the (0001) Ni$_2$ZnAl$_2$ surface (#164) (4.9 Å film) was studied in PBEsol+DMFT, where its electronic heat capacity coefficient γ equals 6.075 mJ/(mol K²).
Within PBEsol+DMFT, HfTi$_2$Se$_6$ (#12) (-0.8% biaxial strain in the (001) plane) is found to have an electronic heat capacity coefficient γ of 0.774 mJ/(mol K²).
Ca$_2$MgCoRh (#15) was studied in PBEsol+DMFT, where its electronic heat capacity coefficient γ equals 38.480 mJ/(mol K²).
RuCo$_2$Cu$_4$Au$_2$ (#71) was studied in PBEsol+DMFT, where its electronic heat capacity coefficient γ equals 151.56 mJ/(mol K²).
VPtSe2Te2 (P-3m1, #164) was studied in PBEsol+DMFT, where its electronic heat capacity coefficient γ equals 24.738 mJ/(mol K²).
the (110) IrCoGe$_2$ surface (#123) (8.2 Å film) was studied in PBEsol+DMFT, where its electronic heat capacity coefficient γ equals 8.228 mJ/(mol K²).
Within PBEsol+DMFT, Zr$_2$CoNiSb$_2$ (#115) (on the lattice of Zr2CoNiBi2) is found to have an electronic heat capacity coefficient γ of 7.170 mJ/(mol K²).
Within PBEsol+DMFT, Ni$_6$HfAl (#187) is found to have an electronic heat capacity coefficient γ of 10.896 mJ/(mol K²).
Within PBEsol+DMFT, Hf5Rh4Zn (P4/mmm) is found to have an electronic heat capacity coefficient γ of 17.49 mJ/(mol K²).
Within PBEsol+DMFT, RuAg (#221) is found to have an electronic heat capacity coefficient γ of 10.272 mJ/(mol K²).
Within PBEsol+DMFT, HfTiInAl (#99) is found to have an electronic heat capacity coefficient γ of 10.408 mJ/(mol K²).
Within PBEsol+DMFT, WIrCo2 (Cmcm) (+1.6% biaxial strain in the (010) plane) is found to have an electronic heat capacity coefficient γ of 15.080 mJ/(mol K²).
V$_3$S$_2$ (#139) was studied in PBEsol+DMFT, where its electronic heat capacity coefficient γ equals 9.275 mJ/(mol K²).
CoRh (#164) was studied in PBEsol+DMFT, where its electronic heat capacity coefficient γ equals 28.38 mJ/(mol K²).
Within PBEsol+DMFT, CoIrAg (I4mm) (on the lattice of CoNiAg) is found to have an electronic heat capacity coefficient γ of 16.068 mJ/(mol K²).
Mn5B2 (C2/c) was studied in PBEsol+DMFT, where its electronic heat capacity coefficient γ equals 38.297 mJ/(mol K²).
Within PBEsol+DMFT, PdSe2F (C2221) (+2% uniaxial strain along [100]) is found to have an electronic heat capacity coefficient γ of 4.700 mJ/(mol K²).
Hf$_2$TiAu$_9$ (#164) was studied in PBEsol+DMFT, where its electronic heat capacity coefficient γ equals 63.47 mJ/(mol K²).
DyCo2Si2 (I4/mmm) was studied in PBEsol+DMFT, where its electronic heat capacity coefficient γ equals 8.070 mJ/(mol K²).
Within PBEsol+DMFT, Ir$_2$Co$_3$Rh (#25) is found to have an electronic heat capacity coefficient γ of 41.604 mJ/(mol K²).
Within PBEsol+DMFT, TiTaIr2Co4 (Pmm2) is found to have an electronic heat capacity coefficient γ of 25.480 mJ/(mol K²).
TiFe$_3$Al$_2$ (#123) was studied in PBEsol+DMFT, where its electronic heat capacity coefficient γ equals 30.144 mJ/(mol K²).
Within PBEsol+DMFT, WPd$_2$Pt (#139) (+1.5% biaxial strain in the (001) plane) is found to have an electronic heat capacity coefficient γ of 6.072 mJ/(mol K²).
Within PBEsol+DMFT, NiSi2 (Fm-3m) is found to have an electronic heat capacity coefficient γ of 2.106 mJ/(mol K²).
Fe$_2$C (#140) was studied in PBEsol+DMFT, where its electronic heat capacity coefficient γ equals 35.16 mJ/(mol K²).
Nb$_2$WAl (#123) was studied in PBEsol+DMFT, where its electronic heat capacity coefficient γ equals 7.668 mJ/(mol K²).
Ni$_2$CoGa (#216) was studied in PBEsol+DMFT, where its electronic heat capacity coefficient γ equals 54.04 mJ/(mol K²).
Ni2CuIn2 (P-3m1) (-1.5% biaxial strain in the (0001) plane) was studied in PBEsol+DMFT, where its electronic heat capacity coefficient γ equals 8.245 mJ/(mol K²).
Within PBEsol+DMFT, YRh2Sn (I4/mmm) is found to have an electronic heat capacity coefficient γ of 3.820 mJ/(mol K²).
Within PBEsol+DMFT, SrRhO$_4$ (#15) is found to have an electronic heat capacity coefficient γ of 26.172 mJ/(mol K²).
CaPd$_2$P$_4$ (#139) was studied in PBEsol+DMFT, where its electronic heat capacity coefficient γ equals 1.239 mJ/(mol K²).
ScRhGe (#189) was studied in PBEsol+DMFT, where its electronic heat capacity coefficient γ equals 3.366 mJ/(mol K²).